| compound | symmetry | case | functional | remark | result | experiment |
|---|---|---|---|---|---|---|
| Ag2ZnSiS4 | Pc | - | r2SCAN | - | shear modulus 20.5 GPa; Young's modulus 55.7 GPa; Poisson ratio 0.36; density 4.36 g/cm³; hydrostatic bulk modulus 66.7 GPa; universal anisotropy index 0.22 | density = 4.366 g/cm³ (monoclinic, calculated from X-ray cell) |
| CCrSi2WY2 | Cm | - | r2SCAN + spin-orbit coupling | - | spin magnetisation 0.07 T | - |
| Ca7Mg | I4/mmm | - | r2SCAN | - | interband ε2 (3 eV) 1.7; interband ε2 (5 eV) 2.8 | - |
| Cr2FeN | Cmcm | - | r2SCAN | - | plasma frequency 3.04 eV; rms Fermi velocity 3.09 ×10⁵ m/s; resistivity times mean free path 16.9 ×10⁻¹⁶ Ω m²; lowest plasma frequency 1.03 eV; highest plasma frequency 4.89 eV; resistivity times mean free path along best axis 6.73 ×10⁻¹⁶ Ω m² | - |
| Fe11Ga13O32 | P-1 | - | r2SCAN+U | - | shear modulus 78 GPa; Young's modulus 207 GPa | - |
| Zr5TiAu2 | P-4m2 | - | r2SCAN | - | plasma frequency 2.64 eV; rms Fermi velocity 2.53 ×10⁵ m/s; resistivity times mean free path 19.6 ×10⁻¹⁶ Ω m²; lowest plasma frequency 2.61 eV; highest plasma frequency 2.66 eV; resistivity times mean free path along best axis 19.2 ×10⁻¹⁶ Ω m² | - |
| Sm9Ga4 | I4/m | - | r2SCAN | - | elastic constant (C16) -0.5 GPa | - |
| LaNi4B | P6/mmm | - | r2SCAN | - | resistivity times mean free path along worst axis 32.4 ×10⁻¹⁶ Ω m² | - |
| LaFeGe3 | I4mm | -0.75% biaxial strain in the (001) plane | SevenNet-0 (machine-learned potential) | without LO-TO splitting | top optical phonon 264 cm-1 | - |
| MnPt3Si4Sr2 | P-4m2 | - | r2SCAN + spin-orbit coupling | - | magnetic anisotropy constant 1.47 MJ/m³; magnetic anisotropy energy 1.7 meV per magnetic atom; magnetic anisotropy field 17 T; magnetic hardness parameter 6.19; bound on the energy product 10 kJ/m³; spin magnetisation 0.22 T | - |
| Ag2BaGaS4 | I222 | - | r2SCAN | - | mean Bader charge (Ag) 0.45 e; mean Bader charge (Ba) 1.51 e; mean Bader charge (Ga) 1.31 e; mean Bader charge (S) -0.93 e | - |
| C10H9AgF3N3O3S | P-1 | - | r2SCAN+rVV10 | - | electron density of states mass 4.7 m_e; effective density of conduction states at 300 K 2.5e+20 per cm³; distance to the next conduction band 0.38 eV; hole density of states mass 20 m_e; effective density of valence states at 300 K 2.3e+21 per cm³; distance to the next valence band 0.00 eV | - |